r2SCAN gives ruthenium nitride (RuN2) (Pnnm) (at a temperature of 600 K) a third-order anharmonic force in classically sampled thermal configurations as a percent of the harmonic force of 21, a 4ph percentage of the scattering rate of heat-carrying modes of 10 and a coherences' conductivity κC as a percentage of total lattice thermal conductivity of 2.

PBEsol gives Si2TeSe (Pm) a net magnetic moment μ of 0.0 μ_B/atom.

HSE06 gives a (10-10)-oriented surface of scandium telluride (Sc8Te) (P-62m) (14.5 Å thick) a DOS within ~0.2 eV of EF of 0.773 states/eV per atom.

r2SCAN gives LiCd2InTe2Se2 (Fmm2) a mean atomic volume of 31 Å³/atom.

r2SCAN+rVV10 predicts that indium aluminum arsenide (In2AlAs3) (I-4m2) (at a temperature of 600 K) has a third-order anharmonic force in classically sampled thermal configurations as a percent of the harmonic force of 24, a 4ph percentage of the scattering rate of heat-carrying modes of 24 and a coherences' conductivity κC as a percentage of total lattice thermal conductivity of 2.

r2SCAN predicts that yttrium iridium silicide (Y3Ir2Si4) (C2/m) has an Im ε_inter at ħω = 3 eV of 10 and an Im ε_inter at ħω = 5 eV of 9.5.

HSE06 gives Ba6Sr2CaZn3 (Cmm2) an E_form of -0.1 eV atom⁻¹.

HSE06 predicts that Ac2NpN2Te2 (C2/m) has a calculated minimum direct band gap of 0.97 eV.

r2SCAN gives the Hf-Ir-Ag compound Hf2IrAg (P4/mmm) a lowest ω_opt(Γ) (< 0 if imaginary) of -55.67 1/cm.

Stillinger-Weber (force field) predicts that Hg2Zn4S3Se3 (P3m1) (under uniaxial strain of -1% in the [0001] direction) has a strain energy per atom of 0.637 meV/atom and a uniaxial stress (tension positive) of -0.880 GPa.

r2SCAN-L predicts that the Ni-Al-Sn compound Ni3AlSn2 (P4/mmm) (external pressure of 2.5 GPa) has a DOS within ~0.2 eV of EF of 0.335 states/eV per atom.

r2SCAN+rVV10 predicts that Cu(111) [Fm-3m] with a Pt3Si(11-1) [C2/m] overlayer has a work per unit area to separate the interface into two free surfaces of 3.40 J/m2, a shortest interatomic distance across the interface of 2.37 Å and a contact potential difference Φ(Pt3Si) − Φ(Cu) of 0.539 eV.

LDA predicts that LiNbRuPb (F-43m) has a bulk modulus B0 of 165 GPa.

r2SCAN predicts that La2Zn3Si (Fmmm) (remark: metallic, and in good metals electrons carry most of the heat) has a ratio of bulk modulus to shear modulus of 1.73, a longitudinal sound velocity of 4.44 km/s, a vt of 2.54 km/s, a Debye-averaged speed of sound of 2.82 km/s, a Debye temperature (ΘD) of 296 K and a minimum lattice contribution to the thermal conductivity of 0.66 W m⁻¹ K⁻¹.

HSE06 gives RbBi(SCN)4 (P21212) a calculated energy band gap of 3.6 eV.

diffusion Monte Carlo on cohesion (with LDA's fixed nodes, against r2SCAN+rVV10) gives barium calcium magnesium arsenide (BaCaMgAs2) (Cmc21) a diffusion Monte Carlo correction to the cohesive energy of -0.31 eV atom⁻¹.